First-principles data

Task: estimate the r2SCAN+rVV10 result for tetragonal AgGaGeSe4 (space group I-4, no. 82).
Answer: germanium 4s band centre (filled states only, valence band top at zero) -9.45 eV, number of 4p electrons per germanium atom in filled states 2.2, number of 4p electrons per selenium atom in filled states 4.5 and selenium 4p band centre (filled states only, valence band top at zero) -2.48 eV